Simulation summary

We ran DFT (r2SCAN) on Sc8Ga2Bi [C2/m, No. 12] and found that its DOS at the Fermi level is 0.75 per eV per atom. We ran r2SCAN+rVV10 on a film of orthorhombic Nb3B4(001) on orthorhombic Ni2Ge(100) and found that its work of interfacial separation is 3.93 J m-2, its minimum atom–atom distance between film and substrate is 2.14 angstrom and its work function difference (Nb3B4 minus Ni2Ge) is -0.94 eV. We ran r2SCAN with spin–orbit coupling on n-type conduction in NiPd3S4 [P42/m, No. 84] (remark: The undoped crystal's own electrons and holes change the coefficient by 10 μV/K or more up to 10¹⁸ per cm³ at 300 K, up to 10¹⁹ at 600 K and up to 10²⁰ at 900 K, and the second set's often at heavier doping and lower temperature too. Those values hang on the gap, and on giving electrons and holes the same relaxation time. r2SCAN usually makes a gap too narrow. HSE06 gives these bands a gap of 1.06 eV) and found that its (PF/τ)_max (300 K) is 6.2 ×10¹⁰ W/(m K² s), its (PF/τ)_max (600 K) is 19 ×10¹⁰ W/(m K² s) and its (PF/τ)_max (900 K) is 33 ×10¹⁰ W/(m K² s). When a hafnium substitutional on zirconium in amorphous ZrSiO4 (site average) is calculated with DFT (r2SCAN) (remark: the same calculation in HSE06 failed its lab check; a learned potential made the glass), the (+/0) thermodynamic transition level above the valence band edge is 0.03 eV and the (0/-) thermodynamic transition level above the valence band edge is 4.20 eV. When Pb2Cu2Cl7 [C2/m, No. 12] is calculated with r2SCAN+rVV10, the electron effective mass is 1.50 m₀. When TaVMo6 [Cmmm, No. 65] is calculated with DFT (r2SCAN), the energy width ΔE of the hyperbolic window is 0.00 eV and the average interband ε₂ between 800 and 2500 nm is 34. We ran hybrid DFT (HSE06) on C4H18Cl4CoN8O4 [P21/c, No. 14] and found that its theoretical band gap Eg is 4.75 eV. We ran DFT (r2SCAN) on CmCo3B2 [P6/mmm] and found that its formation enthalpy is -0.33 eV/atom. When BaSrZnTe3 [Pnma, No. 62] is calculated with r2SCAN+rVV10, the n(Te 5p) per atom summed over filled states is 5.3 and the normalized first moment of the occupied Te 5p projected density of states about the VBM is -1.65 eV. We ran DFT (r2SCAN) on YZrFe8B2 [P6/mmm, No. 191] and found that its DOS at the Fermi level is 0.52 per eV per atom. When L11 NiCu [R-3m] is calculated with DFT (r2SCAN), the principal EFG component Vzz at the Ni site is -4.63 ×10²¹ V/m², the EFG asymmetry parameter η at the Ni site is 0.00, the absolute value of eQV_zz/h at the nickel nucleus is 18.1 MHz, the highest-frequency Ni NQR line is 9.07 MHz, the principal EFG component Vzz at the Cu site is -0.27 ×10²¹ V/m² and the EFG asymmetry parameter η at the Cu site is 0.00. When HfCu2P2 [P-3m1, No. 164] is calculated with r2SCAN with spin–orbit coupling (remark: The undoped crystal's own electrons and holes change the coefficient by 10 μV/K or more up to 10²¹ per cm³ at 300 K, up to 10²¹ at 600 K and up to 10²¹ at 900 K, and the second set's often at heavier doping and lower temperature too. Those values, of which some even have their sign reversed, hang on the overlap, and on giving electrons and holes the same relaxation time. r2SCAN can close a real gap), the intrinsic electron or hole concentration at 300 K is 6.2e+20 per cm³, the intrinsic electron or hole concentration at 600 K is 6.5e+20 per cm³ and the intrinsic electron or hole concentration at 900 K is 7.1e+20 per cm³. When Li2TlCa4InO8 [I4mm] is calculated with hybrid DFT (HSE06), the theoretical band gap in the presence of spin-orbit coupling is 1.01 eV. We ran DFT (r2SCAN) on MgP2 [Pna21, No. 33] and found that its √⟨u²⟩ per Cartesian component for Mg at 0 K is 0.060 angstrom and its √⟨u²⟩ per Cartesian component for P at 0 K is 0.053 angstrom. When Pt3Bi2 [Ibam, No. 72] is calculated with DFT (r2SCAN), the ε1 at 633 nm is -4.0 and the optical dielectric constant (imaginary part, 633 nm) is 19. When L12 Cu3Ag is calculated with DFT (r2SCAN), the electron–phonon coupling constant λ is 0.16, the partial λ of the lowest three phonon branches relative to λ_tot is 34 %, the superconducting critical temperature Tc is 0.00 K, the Tc (anisotropic) is 0.00 K, the γ (with electron-phonon mass enhancement) is 3.0 mJ/(K² mol of formula units) and the N_↑(EF) + N_↓(EF) is 0.28 per eV per atom. When TlCoF5 [C2/c, No. 15] is calculated with r2SCAN+U, the mass density is 5.89 g/cc. When UAuSi [P-6m2, No. 187] is calculated with DFT (r2SCAN), the U spin moment magnitude (with SOC) is 2.35 μB. We ran DFT (r2SCAN) on the (010) surface of Al7BN8 [Cm] (ending in N over Al4N2 and, on the other side, ending in Al3BN4 over N) and found that its surface energy γ̄ (mean of top and bottom surfaces) is 2.16 J m-2, its occupied surface-state energy relative to the VBM is 0.24 eV, its onset of empty surface states below the bulk CB edge is 0.75 eV and its mean tensile surface stress τ (in-plane average) is -0.7 N/m. When BiPt2Te2 [P63/mmc] is calculated with hybrid DFT (HSE06), the theoretical band gap in the presence of spin-orbit coupling is 0.00 eV. We ran DFT (r2SCAN) on Ag3ZnF7 [Cm, No. 8] and found that its bulk-to-shear modulus ratio is 3.56, its longitudinal sound velocity is 3.67 km/s, its transverse wave speed cT is 1.66 km/s, its mean sound velocity vm is 1.87 km/s, its Debye temperature is 233 K and its amorphous limit of the lattice thermal conductivity is 0.68 W/(m K). We ran DFT (r2SCAN) on Ce2N2Se [P-3m1, No. 164] and found that its optical dielectric constant is 11.7, its ε0 − ε∞ is 21.3, its optical refractive index is 3.42, its Δn is 0.089, its sub-bandgap reflectance is 0.300 and its electronic polarizability αe is 17.4 Å³ per formula unit. When Li2YPuO6 [R-3, No. 148] is calculated with DFT (r2SCAN), the nearest-neighbour bond length d(Li–O) is 1.97 angstrom, the nearest-neighbour bond length d(Pu–O) is 2.00 angstrom and the nearest-neighbour bond length d(Y–O) is 2.27 angstrom. When Sc3Cu4Si4 [Immm] is calculated with DFT (r2SCAN), the optical reflectivity R at 450 nm is 42 %, the optical reflectivity R at 550 nm is 42 %, the optical reflectivity R at 633 nm is 48 % and the optical reflectivity R at 650 nm is 50 %. When YRuCu [Imma, No. 74] (+1% biaxial strain parallel to (001)) is calculated with PET-OMat-S (machine-learned potential) (remark: without LO-TO splitting), the highest optical phonon frequency at Γ is 241 1/cm. When W2Rh5Pt5 [C2/m, No. 12] is calculated with DFT (r2SCAN), the principal EFG component Vzz at the W site is 4.70 ×10²¹ V/m². We ran r2SCAN shifted to the HSE06 gap on La2ScAlS6 [P21/c, No. 14] and found that its optical absorption edge at 1 μm⁻¹ (direct transitions only) is 3.16 eV, its theoretical absorption onset relative to the band gap is 0.36 eV, its optical absorption edge at 10 μm⁻¹ (direct transitions only) is 3.44 eV, its α_direct at λ = 589 nm is 0.00 per μm and its theoretical maximum power conversion efficiency of a 0.5 μm thick solar cell from direct absorption is 3.2 %. We ran BEEF-vdW on Zn19Zr19NbN40 [Cm] (compare: mixture) and found that its formation energy calculated with the BEEF-vdW functional is -0.825 eV/atom, its formation energy uncertainty from the BEEF-vdW ensemble is 0.200 eV/atom, its ensemble error estimate for the energy with respect to the mixture of competing phases is 3 meV/atom and its proportion of ensemble members predicting it to be more stable than the competing-phase mixture is 0.00 %. When TaAsO4 [P-1, No. 2] is calculated with DFT (r2SCAN), the energy offset between the first and second valence bands is 0.28 eV. When AgCuMgSnTe4 [I-4, No. 82] is calculated with DFT (PBEsol), the average volume per atom is 30.9 Å^3/atom. When C22H34O4 [P-1, No. 2] is calculated with r2SCAN+rVV10, the hole effective mass at 15° from the normal to the ac plane is 3.1 m₀, the hole effective mass mh* at 28° to the [11−1] axis is 9.2 m₀ and the mh* (18° from c) is 28 m₀. When In3Ga2As3Sb2 [I-4m2, No. 119] is calculated with sX-LDA, the theoretical band gap Eg is 0.00 eV.